Task: estimate the r2SCAN result for Mg2SnSiN4 (I-42m) (at 600 K).
Answer: heat-carrier mean free path (median) 67 nm, median phonon group velocity (heat-carrying modes) 4.2 km s⁻¹ and κ-weighted median phonon relaxation time 13 ps

Q: What does r2SCAN+rVV10 give for the Sr-Pd-Bi compound SrPd₄Bi₁₂ (Im3̄)?
A: The 4d-projected electron count per Pd site in the occupied bands is 9.3, the centroid of the occupied Pd 4d PDOS (E_F = 0) is -3.54 eV, the 6s-projected electron count per Bi site in the occupied bands is 1.9, the centroid of the occupied Bi 6s PDOS (E_F = 0) is -11.03 eV, the 6p-projected electron count per Bi site in the occupied bands is 3.2 and the centroid of the occupied Bi 6p PDOS (E_F = 0) is -2.89 eV.